DFT results

Ag2MgSiTe4 (I-42m, No. 121), Ag vacancy (V_{Ag}), under the most favorable growth conditions for the defect | r²SCAN+rVV10 with HSE06 band edges | E_f(q = 0, EF = E_VBM) 0.59 eV | E_f(q = -1, EF = E_VBM) 0.67 eV
Ag2SnSe3 (Imm2, No. 44), Ag-on-Sn antisite defect (Ag_{Sn}), under the most favorable growth conditions for the defect | r²SCAN+rVV10 with HSE06 band edges | E_f(q = +1, EF = E_VBM) 2.08 eV | E_f(q = 0, EF = E_VBM) 1.51 eV | E_f(q = -1, EF = E_VBM) 1.92 eV | E_f(q = -2, EF = E_VBM) 2.05 eV
chalcopyrite BeSiP2, Be-on-Si antisite defect (Be_{Si}), under the most favorable growth conditions for the defect | r²SCAN with HSE06 band edges (remark: further charges may be stable) | E_f(q = 0, EF = E_VBM) 2.06 eV | E_f(q = -1, EF = E_VBM) 2.36 eV | E_f(q = -2, EF = E_VBM) 3.02 eV
In4Se3 (Pnnm, No. 58), O substitutional on Se (O_{Se}), 4g (0.35, 0.1, 0), in the defect's most favourable growth limit | r²SCAN+rVV10 with HSE06 band edges | E_f(q = 0, EF = E_VBM) 0.89 eV | E_f(q = -2, EF = E_VBM) 2.77 eV
BaSr3F8 (Pm-3m), Sr vacancy, in the growth that favours it most | r²SCAN with HSE06 band edges (remark: further charges may be stable) | E_f(q = -1, EF = E_VBM) 4.37 eV | E_f(q = -2, EF = E_VBM) 7.44 eV
Ag3PS4 (Pmn2_1, No. 31), S vacancy (V_{S}), 4b position, fractional coordinates 0.22, 0.66, 0.57, optimal growth conditions for forming the defect | r²SCAN with HSE06 band edges (remark: further charges may be stable) | E_f(q = +2, EF = E_VBM) 0.41 eV | E_f(q = +1, EF = E_VBM) 0.80 eV | E_f(q = 0, EF = E_VBM) 1.23 eV
LuBiO3 (Pnma, No. 62), Bi-on-Lu antisite defect (Bi_{Lu}), under the most favorable growth conditions for the defect | r²SCAN with HSE06 band edges (remark: further charges may be stable) | E_f(q = +2, EF = E_VBM) -1.31 eV
La4Bi2O9 (P1, No. 1), native O interstitial (O_{i}), under the most favorable growth conditions for the defect | r²SCAN with HSE06 band edges (remark: further charges may be stable) | E_f(q = -2, EF = E_VBM) 2.46 eV